Calculated properties

| compound | space group | system | functional | result |
|---|---|---|---|---|
| ordered Hf0.5Zr0.25Ti0.25S2 | Pm, No. 6 | 2D sheet, layer number N = 1 | r2SCAN+D3(BJ) | energy of cleavage 0.35 J m⁻² |
| MoMn2B4 | Immm, No. 71 | (015) surface | r2SCAN | work function 4.55 eV |
| Na2LiGaI4 | I4/mmm, No. 139 | - | HLE16 | reciprocal of the direction-averaged inverse hole effective mass 0.430 m_e |
| Li4Y3SbS8 | R-3m, No. 166 | - | r2SCAN | Bader volume averaged over Li sites 4.0 Å^3; Bader volume averaged over Y sites 14.2 Å^3; Bader volume averaged over Sb sites 19.2 Å^3; Bader volume averaged over S sites 31.2 Å^3 |